rhombohedral barium titanate (BaTiO3), P = 15 GPa
functional: DFT (r2SCAN)
basal-plane linear expansion coefficient α<sub>⊥</sub> at 300 K: 7.894 ppm/K
linear thermal expansivity along c at 300 K: 7.842 ppm/K
C<sub>P</sub>(T = 300 K): 99.05 J/(mol K)
entropy at 298.15 K: 95.50 J/(mol K)
experiment: BaTiO3 (P4mm) at ambient pressure: linear thermal expansion coefficient = 15.7 10⁻⁶/K (single crystal, in the basal plane, 277 to 293 K), linear thermal expansion coefficient = 6.4 10⁻⁶/K (along c), heat capacity = 101.4 J/(mol K) (ceramic, 295 K), standard entropy = 107.9 J/(mol K) (298 K)